Calculated properties

- NiSn(BO3)2 in R-3, at 600 K: r²SCAN+U lattice thermal conductivity (a) 8.6 W/(m K), lattice thermal conductivity (b) 8.6 W/(m K), lattice thermal conductivity (c) 6.8 W/(m K)
- TmPS in Pnma, at 600 K: DFT (r2SCAN) lattice thermal conductivity 3.1 W/(m K), isotopically pure lattice thermal conductivity 3.1 W/(m K), lattice thermal conductivity in 100 nm grains 2.6 W/(m K), lattice thermal diffusivity 1.5 mm²/s, isochoric heat capacity 2.12 MJ/(m³ K), heat capacity weighted anharmonic linewidth percent of frequency 2.2
- monoclinic copper magnesium cobalt fluoride CuMgCoF6 in C2/c, monoclinic, at 600 K: r²SCAN+U lattice thermal conductivity (a) 2.3 W/(m K), lattice thermal conductivity (b) 2.0 W/(m K), lattice thermal conductivity (c) 1.6 W/(m K)
- Na4Ag2AsP in Amm2, at 300 K: DFT (r2SCAN) lattice thermal conductivity (a) 1.6 W/(m K), lattice thermal conductivity (b) 1.2 W/(m K), lattice thermal conductivity (c) 1.3 W/(m K)
- tetragonal ordered GaSb0.5P0.5 in P-4m2, tetragonal, at 300 K: r²SCAN+rVV10 lattice thermal conductivity (a) 31 W/(m K), lattice thermal conductivity (b) 31 W/(m K), lattice thermal conductivity (c) 24 W/(m K)
- monoclinic CuF2, at 300 K: DFT (r2SCAN) lattice thermal conductivity (a) 5.2 W/(m K), lattice thermal conductivity (b) 6.0 W/(m K), lattice thermal conductivity (c) 10 W/(m K)
- tetragonal zinc tin telluride Zn2SnTe4 in P-42m, tetragonal, at 600 K: r²SCAN+rVV10 lattice thermal conductivity 2.2 W/(m K), isotopically pure lattice thermal conductivity 2.3 W/(m K), lattice thermal conductivity in 100 nm grains 1.6 W/(m K), lattice thermal diffusivity 1.7 mm²/s, isochoric heat capacity 1.31 MJ/(m³ K), heat capacity weighted anharmonic linewidth percent of frequency 2.7
- monoclinic barium aluminum nitride Ba3Al2N4 in C2/c, monoclinic, at 300 K: DFT (r2SCAN) lattice thermal conductivity 2.1 W/(m K), isotopically pure lattice thermal conductivity 2.1 W/(m K), lattice thermal conductivity in 100 nm grains 1.8 W/(m K), lattice thermal diffusivity 1.1 mm²/s, isochoric heat capacity 1.90 MJ/(m³ K), heat capacity weighted anharmonic linewidth percent of frequency 2.6
- orthorhombic titanium tin sulfide TiSnS3 in Pnma, orthorhombic, at 300 K: r²SCAN+rVV10 lattice thermal conductivity (b) 2.8 W/(m K)
- α-Dy2S3, at 300 K: DFT (r2SCAN) lattice thermal conductivity 3.5 W/(m K), isotopically pure lattice thermal conductivity 3.5 W/(m K), lattice thermal conductivity in 100 nm grains 2.5 W/(m K), lattice thermal diffusivity 1.9 mm²/s, isochoric heat capacity 1.78 MJ/(m³ K), heat capacity weighted anharmonic linewidth percent of frequency 1.8
- RbCrV2O7 in P2/c, at 600 K: r²SCAN+U lattice thermal conductivity (a) 0.91 W/(m K), lattice thermal conductivity (b) 2.5 W/(m K), lattice thermal conductivity (c) 3.1 W/(m K)
- monoclinic copper tin arsenide CuSn2As3 in Cc, monoclinic, at 600 K: r²SCAN+rVV10 (remark: metallic, and in good metals electrons carry most of the heat; the lattice part leaves out scattering by electrons, so may be too high) lattice thermal conductivity 5.3 W/(m K), isotopically pure lattice thermal conductivity 5.4 W/(m K), lattice thermal conductivity in 100 nm grains 3.0 W/(m K), lattice thermal diffusivity 3.3 mm²/s, isochoric heat capacity 1.62 MJ/(m³ K), heat capacity weighted anharmonic linewidth percent of frequency 2.8
- monoclinic Ba2Si3O8 in P21/c, monoclinic, at 600 K: DFT (r2SCAN) lattice thermal conductivity (a) 1.0 W/(m K), lattice thermal conductivity (b) 1.6 W/(m K), lattice thermal conductivity (c) 0.90 W/(m K)
- monoclinic cobalt oxide CoO2 in C2/m, monoclinic, at 600 K: r²SCAN+U+rVV10 lattice thermal conductivity 61 W/(m K), isotopically pure lattice thermal conductivity 61 W/(m K), lattice thermal conductivity in 100 nm grains 40 W/(m K), lattice thermal diffusivity 16 mm²/s, isochoric heat capacity 3.74 MJ/(m³ K), heat capacity weighted anharmonic linewidth percent of frequency 0.71
- rhombohedral strontium hafnium oxide Sr4HfO6 in R-3c, rhombohedral, at 300 K: DFT (r2SCAN) lattice thermal conductivity (a) 2.5 W/(m K), lattice thermal conductivity (b) 2.5 W/(m K), lattice thermal conductivity (c) 3.8 W/(m K)
- tetragonal copper manganese tin telluride Cu2MnSnTe4 in I-42m, tetragonal, at 300 K: r²SCAN+rVV10 lattice thermal conductivity 6.1 W/(m K), isotopically pure lattice thermal conductivity 6.2 W/(m K), lattice thermal conductivity in 100 nm grains 3.0 W/(m K), lattice thermal diffusivity 4.4 mm²/s, isochoric heat capacity 1.39 MJ/(m³ K), heat capacity weighted anharmonic linewidth percent of frequency 1.5
- tetragonal copper beryllium gallium selenide CuBe2GaSe4 in I-42m, tetragonal, at 300 K: DFT (r2SCAN) lattice thermal conductivity 17 W/(m K), isotopically pure lattice thermal conductivity 18 W/(m K), lattice thermal conductivity in 100 nm grains 7.0 W/(m K), lattice thermal diffusivity 9.0 mm²/s, isochoric heat capacity 1.88 MJ/(m³ K), heat capacity weighted anharmonic linewidth percent of frequency 0.87
- monoclinic yttrium bismuth sulfide YBiS3 in P21/m, monoclinic, at 300 K: r²SCAN+rVV10 lattice thermal conductivity 3.6 W/(m K), isotopically pure lattice thermal conductivity 3.6 W/(m K), lattice thermal conductivity in 100 nm grains 2.2 W/(m K), lattice thermal diffusivity 2.4 mm²/s, isochoric heat capacity 1.50 MJ/(m³ K), heat capacity weighted anharmonic linewidth percent of frequency 1.8
- CuCo3Sn2S8 in Imm2, at 300 K: DFT (r2SCAN) (remark: metallic, and in good metals electrons carry most of the heat; the lattice part leaves out scattering by electrons, so may be too high) lattice thermal conductivity 7.1 W/(m K), isotopically pure lattice thermal conductivity 7.2 W/(m K), lattice thermal conductivity in 100 nm grains 3.3 W/(m K), lattice thermal diffusivity 3.4 mm²/s, isochoric heat capacity 2.08 MJ/(m³ K), heat capacity weighted anharmonic linewidth percent of frequency 1.4
- monoclinic Mg(HSeO3)2 in P21/c, monoclinic, at 300 K: DFT (r2SCAN) lattice thermal conductivity (a) 3.6 W/(m K), lattice thermal conductivity (b) 2.6 W/(m K), lattice thermal conductivity (c) 3.3 W/(m K)
- rhombohedral magnesium indium chromium sulfide Mg2InCr3S8 in R-3m, rhombohedral, at 600 K: DFT (r2SCAN) lattice thermal conductivity (a) 5.5 W/(m K), lattice thermal conductivity (b) 5.5 W/(m K), lattice thermal conductivity (c) 5.7 W/(m K)
- tetragonal YIn(AsO4)2 in I-4m2, tetragonal, at 300 K: DFT (r2SCAN) lattice thermal conductivity (a) 5.1 W/(m K), lattice thermal conductivity (b) 5.1 W/(m K), lattice thermal conductivity (c) 6.7 W/(m K)
- Ge3O4 in P42/mbc, at 300 K: DFT (r2SCAN) lattice thermal conductivity (a) 7.1 W/(m K), lattice thermal conductivity (b) 7.1 W/(m K), lattice thermal conductivity (c) 15 W/(m K)
- monoclinic zinc palladium gallium oxide ZnPdGaO4 in C2/m, monoclinic, at 600 K: DFT (r2SCAN) lattice thermal conductivity 4.2 W/(m K), isotopically pure lattice thermal conductivity 4.2 W/(m K), lattice thermal conductivity in 100 nm grains 3.3 W/(m K), lattice thermal diffusivity 1.2 mm²/s, isochoric heat capacity 3.53 MJ/(m³ K), heat capacity weighted anharmonic linewidth percent of frequency 6.2
- tetragonal CrTiSbO6 in P42nm, tetragonal, at 600 K: r²SCAN+U lattice thermal conductivity (a) 9.3 W/(m K), lattice thermal conductivity (b) 9.3 W/(m K), lattice thermal conductivity (c) 10 W/(m K)
- monoclinic strontium manganese tin oxide Sr2MnSn2O8 in C2/m, monoclinic, at 300 K: r²SCAN+U lattice thermal conductivity (a) 7.7 W/(m K), lattice thermal conductivity (b) 12 W/(m K), lattice thermal conductivity (c) 10 W/(m K)
- trigonal barium strontium oxide Ba2SrO3 in P-3m1, trigonal, at 300 K: DFT (r2SCAN) lattice thermal conductivity (a) 3.0 W/(m K), lattice thermal conductivity (b) 3.0 W/(m K), lattice thermal conductivity (c) 3.0 W/(m K)
- orthorhombic ordered K0.75Li0.25Si in Pnma, orthorhombic, at 300 K: DFT (r2SCAN) lattice thermal conductivity (a) 0.59 W/(m K), lattice thermal conductivity (b) 0.58 W/(m K), lattice thermal conductivity (c) 0.54 W/(m K)
- sinhalite (MgAlBO4), at 600 K: DFT (r2SCAN) lattice thermal conductivity (a) 5.5 W/(m K), lattice thermal conductivity (b) 10 W/(m K), lattice thermal conductivity (c) 11 W/(m K)
- triclinic MgGaAlTe3Se in P1, triclinic, at 600 K: r²SCAN+rVV10 lattice thermal conductivity (a) 2.3 W/(m K), lattice thermal conductivity (b) 2.3 W/(m K), lattice thermal conductivity (c) 2.8 W/(m K)
- orthorhombic barium tin sulfide BaSn2S5 in Pccn, orthorhombic, at 300 K: r²SCAN+rVV10 lattice thermal conductivity (a) 2.5 W/(m K), lattice thermal conductivity (b) 1.6 W/(m K), lattice thermal conductivity (c) 0.87 W/(m K)
- cubic titanium manganese cobalt silicide TiMnCoSi in F-43m, cubic, at 300 K: DFT (r2SCAN) lattice thermal conductivity 56 W/(m K), isotopically pure lattice thermal conductivity 62 W/(m K), lattice thermal conductivity in 100 nm grains 35 W/(m K), lattice thermal diffusivity 18 mm²/s, isochoric heat capacity 3.09 MJ/(m³ K), heat capacity weighted anharmonic linewidth percent of frequency 0.19